DFT results

PBEsol run on orthorhombic TiSiC2 (space group Pmn21, #31) finished: lowest optical phonon at the zone centre (negative if imaginary) = 167.2 cm⁻¹
PBEsol run on tetragonal GaBa2O3Br (space group P4/nmm, #129), in the Ba2InO3Br lattice finished: lowest optical phonon at the zone centre (negative if imaginary) = -142.3 cm⁻¹, mean electronic relative permittivity = 4.649, long-wavelength refractive index (mean over directions) = 2.156, birefringence (extraordinary less ordinary index) = -0.098
PBEsol run on trigonal Zn2CdS3 (space group P3m1, #156), under 1.5 GPa pressure finished: lowest optical phonon at the zone centre (negative if imaginary) = 43.73 cm⁻¹
LC-ωPBE run on rhombohedral VBiSrBaO6 (space group R3, #146), in the BaSrBiSbO6 lattice finished: lowest optical phonon at the zone centre (negative if imaginary) = 97.61 cm⁻¹
PET-OMAD-S (machine-learned potential) run on hexagonal GaRuMg2 (space group P63/mmc, #194) finished: lowest optical phonon at the zone centre (negative if imaginary) = 82.97 cm⁻¹
PBEsol run on rhombohedral RuPdF6 (space group R-3, #148), biaxial ε∥ = +1%, (0001) plane finished: lowest optical phonon at the zone centre (negative if imaginary) = 130.2 cm⁻¹
LDA+U run on tetragonal LuKTe4 (space group P4/nbm, #125) finished: lowest optical phonon at the zone centre (negative if imaginary) = 36.63 cm⁻¹
HSE06 run on rhombohedral GaHf2N (space group R3m, #160) finished: lowest optical phonon at the zone centre (negative if imaginary) = 107.0 cm⁻¹
r2SCAN run on Lu6TeO12 (space group R-3) finished: lowest optical phonon at the zone centre (negative if imaginary) = 86.37 cm⁻¹
SevenNet-l3i5 (machine-learned potential) run on AuPbAs (space group P3m1), on the lattice of AuSbAs finished: lowest optical phonon at the zone centre (negative if imaginary) = 70.27 cm⁻¹
r2SCAN run on monoclinic SnCdCu2SeTe3 (space group Cm, #8) finished: lowest optical phonon at the zone centre (negative if imaginary) = 45.15 cm⁻¹
HSE06 run on SrYAl4 (space group F-43m), -0.5% biaxial strain in the (110) plane finished: lowest optical phonon at the zone centre (negative if imaginary) = 142.8 cm⁻¹
rVV10 run on rhombohedral C5As4 (space group R3c, #161) finished: lowest optical phonon at the zone centre (negative if imaginary) = 20.83 cm⁻¹
HSE06 run on A15 V3Ge finished: lowest optical phonon at the zone centre (negative if imaginary) = 135.5 cm⁻¹
PBEsol run on cubic AlCdIrTi (space group F-43m, #216) finished: lowest optical phonon at the zone centre (negative if imaginary) = 102.8 cm⁻¹
MACE-MPA-0 (machine-learned potential) run on Ca2Pd2Ag (space group C2/c) finished: lowest optical phonon at the zone centre (negative if imaginary) = 53.80 cm⁻¹
HSE06 run on orthorhombic PdPt5 (space group Cmmm, #65) finished: lowest optical phonon at the zone centre (negative if imaginary) = 103.2 cm⁻¹
HSE06 run on cubic Pd6Sc2B (space group Fm-3m, #225) finished: lowest optical phonon at the zone centre (negative if imaginary) = 77.16 cm⁻¹
HISS run on tetragonal ZnAgAu2 (space group P4/mmm, #123) finished: lowest optical phonon at the zone centre (negative if imaginary) = 67.12 cm⁻¹
HSE12s run on tetragonal Sn2CuSrSi (space group I4mm, #107) finished: lowest optical phonon at the zone centre (negative if imaginary) = 83.33 cm⁻¹
r2SCAN run on cubic CdSr2H6 (space group Fm-3m, #225), in the Ba2CdH6 lattice finished: lowest optical phonon at the zone centre (negative if imaginary) = -474.2 cm⁻¹, mean electronic relative permittivity = 4.625, long-wavelength refractive index (mean over directions) = 2.151, birefringence (extraordinary less ordinary index) = 0.000
PBEsol run on trigonal VNaCs2I6 (space group P-3m1, #164) finished: lowest optical phonon at the zone centre (negative if imaginary) = 24.31 cm⁻¹
LDA run on HfPtSSe3 (space group P3m1) finished: lowest optical phonon at the zone centre (negative if imaginary) = 30.11 cm⁻¹
PBEsol run on orthorhombic Al5N2As3 (space group Imm2, #44) finished: lowest optical phonon at the zone centre (negative if imaginary) = 85.98 cm⁻¹
r2SCAN run on monoclinic Zn2MgSe2Te (space group Cm, #8) finished: lowest optical phonon at the zone centre (negative if imaginary) = 61.70 cm⁻¹, mean lattice thermal conductivity at 300 K = 10.11 W/(m K), mean lattice thermal conductivity at 300 K with a single isotope of each element = 10.53 W/(m K)
r2SCAN run on Sr2IrRhN2 (space group Pmmm) finished: lowest optical phonon at the zone centre (negative if imaginary) = 69.46 cm⁻¹
PBEsol run on Hg2SnGeAs4 (space group I-4) (remark: metallic, and in good metals electrons carry most of the heat; the lattice part leaves out scattering by electrons, so may be too high) finished: lowest optical phonon at the zone centre (negative if imaginary) = 21.66 cm⁻¹, lattice thermal conductivity across the c axis at 300 K = 1.454 W/(m K)
PBEsol run on Na2Cu2ZrTe4 (space group C2/m) finished: lowest optical phonon at the zone centre (negative if imaginary) = 28.44 cm⁻¹
r2SCAN run on monoclinic Ca2N2F (space group C2/c, #15) finished: lowest optical phonon at the zone centre (negative if imaginary) = 143.8 cm⁻¹
r2SCAN run on hexagonal cesium bromide (space group P63/mmc, #194) finished: lowest optical phonon at the zone centre (negative if imaginary) = 41.12 cm⁻¹
LDA run on tetragonal PbZnP2 (space group I-42d, #122), biaxial ε∥ = +2%, (001) plane finished: lowest optical phonon at the zone centre (negative if imaginary) = 65.35 cm⁻¹
PET-OMat-S (machine-learned potential) run on LaPd2Cd (space group R-3m) finished: lowest optical phonon at the zone centre (negative if imaginary) = 68.68 cm⁻¹